formula	symmetry	case	theory	result
Au5 Cu2 Ni1	Pbam	-	r²SCAN	magnetic moment 0.00 μB per atom
Ce2 Pd1 S4	Fdd2	-	r²SCAN	conduction-band effective mass 22.00 m₀
Dy1 Rb2 Se4 Tm1	P2/m	-	r2SCAN+rVV10 shifted to the HSE06 gap	refractive index in the long-wavelength limit 2.27; electronic dielectric constant 5.15; refractive index n (λ = 589 nm) 2.41; birefringence in the long-wavelength limit 0.102; Δn at 589 nm 0.141; direct optical absorption onset E_onset at 1 μm⁻¹ 3.52 eV
ordered K0.5Na0.5BTeO5	C2	-	r²SCAN	ρ 4.85 g cm⁻³; energy relative to the most stable decomposition products 170 meV atom⁻¹; atomisation energy per atom 4.56 eV/atom
Ba4 O1 P1 Sb1	I4mm	-	r2SCAN+rVV10	modulus of elasticity in shear 19.8 GPa; Young's modulus 50.9 GPa; Poisson's ratio σ 0.29; ρ 5.01 g cm⁻³; bulk modulus of elasticity 39.9 GPa; universal anisotropic index 0.09
Pt1 Sc1 Si1	P-6m2	-	r²SCAN	ρλ along the worst axis 22.1 ×10⁻¹⁶ Ω m²
Ti5VIr2	P-4m2	-	r²SCAN	largest spin magnetic moment in an atom-centered sphere 0.73 Bohr magnetons; E(best non-AM order) − E(best AM order) -18 meV per magnetic atom
Pd3Ag2Sb2	R-3m	-	r²SCAN	ε′(633 nm) -5.5; dielectric loss factor ε″ at 633 nm wavelength 18
Al2 Fe1 Pd5	Pbam	-	r²SCAN	on-site magnetic moment m_Fe 3.33 Bohr magnetons
Mo3B2	P4/mbm	(111) surface	r²SCAN	work function φ 4.77 eV
Rb4La3CeSe8	R-3m	-	r2SCAN+rVV10	r.m.s. amplitude of thermal vibration of Se along the c-axis at T = 298 K 0.107 Å; root mean square atomic displacement (Se, ⊥ c, 298 K) 0.104 Å
PbBrF	P4/nmm	-	r²SCAN	per-axis rms displacement of Pb atoms from equilibrium at 298 K 0.136 Å; per-axis rms displacement of Br atoms from equilibrium at 298 K 0.127 Å; per-axis rms displacement of F atoms from equilibrium at 298 K 0.127 Å
Ga1 In1 La1	P3m1	-	r²SCAN	magnitude of the In quadrupole coupling constant 13.9 MHz; highest ν_NQR(In) 2.31 MHz; principal EFG component Vzz at the Ga site 0.89 ×10²¹ V/m²; EFG asymmetry parameter η at the Ga site 0.00; magnitude of the Ga quadrupole coupling constant 3.68 MHz; highest ν_NQR(Ga) 1.84 MHz
Pt2Al3	P-3m1	-	r²SCAN	N(EF) including spin-orbit coupling 0.17 per eV per atom; cohesive energy per atom with spin-orbit coupling (SOC) 5.28 eV/atom
Cr1 Ir1 Ni1 Rh1	Pmm2	-	r2SCAN with spin–orbit coupling	m_orb(Cr) for M ∥ b 0.005 Bohr magnetons; m_orb(Ni) for M ∥ b 0.070 Bohr magnetons; m_orb(Cr) for M ∥ c 0.035 Bohr magnetons
Se1 Te2	P63mc	(11-20) slab, terminated by Se1 Te2 over Se1 Te2, from the bulk band edges	r2SCAN+rVV10	valence band maximum below the vacuum level 5.25 eV